Computed values

Task: estimate the AM05 result for delta-niobium mononitride.
Answer: unit cell volume 85.48 Å³ and number of atoms in the cell 8

Q: What does r2SCAN+rVV10 give for GeTiS2Se2 (P3m1)?
A: The unit cell volume is 254.0 Å³ and the number of atoms in the cell is 12.

Task: estimate the vdW-DF3-opt1 result for TaNiAgAl (F-43m).
Answer: unit cell volume (Z = 4) 235.1 Å³

Task: estimate the PET-OMat-S (machine-learned potential) result for Sn2GeS3 (P-3m1).
Answer: unit cell volume (Z = 1) 139.8 Å³

Task: estimate the GFN1-xTB (tight binding) result for Pb3SnSe4 (R-3m).
Answer: unit cell volume (hexagonal axes) 600.0 Å³ and number of atoms in the cell 24

Q: What does HSEsol give for AlBS3 (P61)?
A: The unit cell volume is 505.5 Å³ and the number of formula units Z is 6.

Q: What does DFT-PBE give for C15 LuIr2?
A: The unit cell volume is 424.3 Å³ and the number of atoms in the cell is 24.

Task: estimate the rev-vdW-DF2 result for Ag5Sb2 (R-3m).
Answer: unit cell volume (hexagonal axes, Z = 3) 424.4 Å³ and volume per atom 20.21 Å³

Task: estimate the MACE-MPA-0 (machine-learned potential) result for HfO2 (Pca21).
Answer: unit cell volume 134.9 Å³ and number of formula units Z 4

Q: What does SG4 give for Ga2S2Te (I41md)?
A: The unit cell volume is 498.3 Å³ and the number of formula units Z is 4.

Q: What does r2SCAN+U give for FeTi3Nb2O12 (Cmmm)?
A: The unit cell volume (Z = 2) is 395.6 Å³.

Q: What does r2SCAN+rVV10 give for Ag3SbS3 (silver thioantimonite) (P63)?
A: The unit cell volume is 329.3 Å³ and the number of formula units Z is 2.

Task: estimate the SevenNet-0 (machine-learned potential) result for In2GaAs3 (C2/m) (remark: doubtful: this method may have relaxed the cell to another structure than the given one).
Answer: unit cell volume (Z = 4) 561.4 Å³

Task: estimate the hybrid DFT (HSE06) result for BeB2C2 (Pnnm).
Answer: unit cell volume (10 atoms) 74.36 Å³

Task: estimate the DFT-PBEsol result for VGa3 (Pm-3n) (remark: not the ground state; doubtful).
Answer: unit cell volume 125.3 Å³, number of formula units Z 2 and volume per atom 15.67 Å³

Q: What does DFT-PBEsol give for Mn6CN2 (P-31m)?
A: The unit cell volume (9 atoms) is 83.83 Å³ and the volume per atom is 9.314 Å³.

Task: estimate the hybrid DFT (HSE06) result for Ca2ScAg3 (P4/mmm).
Answer: unit cell volume 143.7 Å³, number of atoms in the cell 6 and volume per atom 23.96 Å³

Task: estimate the HSE06+D3(BJ) result for WNbS2Se2 (P3m1).
Answer: unit cell volume (6 atoms) 110.8 Å³

Q: What does MACE-MPA-0 (machine-learned potential) give for scheelite lanthanum niobate?
A: The unit cell volume (24 atoms) is 348.6 Å³.

Task: estimate the DFT (r2SCAN) result for Fe3Si4 (C2/m).
Answer: unit cell volume (Z = 2) 183.4 Å³

Task: estimate the DFT-PBEsol result for ScPdSn (P-62m).
Answer: unit cell volume 170.7 Å³ and number of formula units Z 3

Q: What does DFT (r2SCAN) give for FeNiPt2 (P4/mmm)?
A: The unit cell volume (4 atoms) is 54.08 Å³.

Task: estimate the r2SCAN+rVV10 result for L12 trinickel aluminide.
Answer: unit cell volume 43.50 Å³, number of formula units Z 1 and volume per atom 10.88 Å³

Task: estimate the DFT (LDA) result for GaAlO3 (R32).
Answer: unit cell volume (hexagonal axes, 30 atoms) 271.9 Å³